compound	space group	method	result
film of ZnSb2O6(100) (P4_2/mnm) on SnO2(100) (P4_2/mnm)	-	r2SCAN+rVV10	work of separation 3.22 J/m²; shortest distance across 1.99 Å; interface dipole -0.14 eV
La2Mn2Se5	Ima2, no. 46	HSE06	theoretical least direct gap 1.77 eV